Within DFT (PBEsol), tetragonal W (tungsten) in I4/mmm, #139 is found to have a unit cell volume (2 atoms) of 32.04 Å³.
Within hybrid DFT (HSE06), orthorhombic cesium gold sulfide CsAuS in Cmcm, #63 is found to have a unit cell volume of 424.8 Å³ and a number of atoms in the cell of 12.
Within DFT (r2SCAN), triclinic indium molybdenum oxide In<sub>2</sub>MoO<sub>3</sub> in P-1, #2 is found to have a unit cell volume of 412.6 Å³ and a number of formula units Z of 4.
ZnAl2Sb2Te in Imm2 was studied in HSEsol, where its unit cell volume (12 atoms) equals 342.2 Å³.
orthorhombic tungsten manganese silicide WMn<sub>2</sub>Si in Cmmm, #65 was studied in HSEsol, where its unit cell volume equals 92.60 Å³ and its number of formula units Z equals 2.
Ca5Sb2As6 in C2/m was studied in DFT (r2SCAN), where its unit cell volume equals 704.1 Å³ and its number of atoms in the cell equals 26.
orthorhombic yttrium indium bismuth oxide Y<sub>2</sub>InBiO<sub>7</sub> in Ama2, #40 was studied in DFT (r2SCAN), where its unit cell volume (44 atoms) equals 592.8 Å³.
L12 titanium trialuminide in Pm-3m, #221 was studied in DFT (PBEsol), where its unit cell volume equals 61.58 Å³ and its number of atoms in the cell equals 4.
InGaAs2 in Pmn21 was studied in r2SCAN+rVV10, where its unit cell volume equals 201.5 Å³, its number of formula units Z equals 2 and its volume per atom equals 25.19 Å³.
Within SevenNet-0 (machine-learned potential), tetragonal Mg-Hg compound MgHg<sub>2</sub> in I4/mmm, #139 (remark: doubtful: it relaxed to a cell whose proportions differ from the given one's by over 8%) is found to have a unit cell volume (Z = 2) of 137.7 Å³.
tetragonal lead chromium selenide Pb<sub>26</sub>CrSe<sub>27</sub> in I4/mmm, #139 was studied in DFT (r2SCAN), where its unit cell volume equals 3148 Å³ and its number of formula units Z equals 2.
Within PET-OMat-S (machine-learned potential), trigonal Hg<sub>8</sub>S<sub>4</sub>Te<sub>3</sub>Se in P3m1, #156 is found to have a unit cell volume of 498.1 Å³ and a number of formula units Z of 1.
Within DFT (r2SCAN), BaNi30N6 in Cmmm is found to have a unit cell volume of 916.1 Å³ and a number of formula units Z of 2.
Within DFT (r2SCAN), C14 SrMg<sub>2</sub> is found to have a unit cell volume (12 atoms) of 375.4 Å³ and a volume per atom of 31.28 Å³.
Within DFT (r2SCAN), monoclinic Y<sub>6</sub>P<sub>5</sub>Br in C2/m, #12 is found to have a unit cell volume of 556.8 Å³ and a number of atoms in the cell of 24.
Within DFT (PBEsol), monoclinic sodium lithium ruthenium oxide Na<sub>2</sub>Li<sub>3</sub>RuO<sub>4</sub> in C2, #5 is found to have a unit cell volume (20 atoms) of 232.4 Å³.
D023 HfAl3 in I4/mmm was studied in r2SCAN+rVV10, where its unit cell volume equals 268.3 Å³ and its number of atoms in the cell equals 16.
Within PET-OMat-S (machine-learned potential), Cs2UI2Br4 in I4/mmm is found to have a unit cell volume (18 atoms) of 814.3 Å³.
Nb2Mn3Si in R-3m was studied in WC, where its unit cell volume (hexagonal axes) equals 235.4 Å³, its number of atoms in the cell equals 18 and its volume per atom equals 13.08 Å³.
Within vdW-DF3-opt2, LaAg2Al2 in I4/mmm is found to have a unit cell volume of 212.8 Å³, a number of atoms in the cell of 10 and a volume per atom of 21.28 Å³.
rhombohedral GaBPAs in R3m, #160 was studied in MACE-MPA-0 (machine-learned potential), where its unit cell volume (hexagonal axes, Z = 3) equals 206.5 Å³.
orthorhombic titanium germanide Ti<sub>3</sub>Ge in Cmcm, #63 was studied in DFT (PBEsol), where its unit cell volume (Z = 4) equals 247.6 Å³.
Within DFT-LDA, CoTe2 in C2/m is found to have a unit cell volume of 381.3 Å³ and a number of formula units Z of 6.
Within SevenNet-0 (machine-learned potential), Zr3ZnO in Cmcm is found to have a unit cell volume (20 atoms) of 331.6 Å³.